First-principles data

Task: estimate the hybrid DFT (HSE06) result for PtLi<sub>2</sub>K<sub>2</sub>O<sub>4</sub> in C2/m (under uniaxial strain of +1% in the [001] direction).
Answer: theoretical band gap 3.15 eV